Calculated properties

Task: estimate the PBEsol result for CaNiIn2 (Cmcm).
Answer: volume of the unit cell (Z = 4) 331.7 Å³ and volume per atom 20.73 Å³

Q: What does PBEsol give for WCo2 (Fd-3m)?
A: The volume of the unit cell (Z = 8) is 278.4 Å³.

Task: estimate the LDA result for Cu2S (Pn-3m).
Answer: volume of the unit cell (6 atoms) 112.5 Å³

Task: estimate the MACE-MPA-0 (machine-learned potential) result for Ru3Co3Pt2Ni2 (P4mm).
Answer: volume of the unit cell (10 atoms) 128.2 Å³

Task: estimate the PBE+D3(BJ) result for Sn3V2S2Se8 (P3m1).
Answer: volume of the unit cell 336.9 Å³ and number of atoms in the cell 15

Task: estimate the PET-OMat-S (machine-learned potential) result for SnGeO4 (I41md).
Answer: volume of the unit cell 269.3 Å³ and number of formula units Z 4

Q: What does rev-vdW-DF2 give for NbAs2Se2 (R-3m)?
A: The volume of the unit cell (hexagonal axes, Z = 3) is 335.4 Å³.

Task: estimate the HSE06 result for LaCoPtSi2 (P4/nmm).
Answer: volume of the unit cell (10 atoms) 171.4 Å³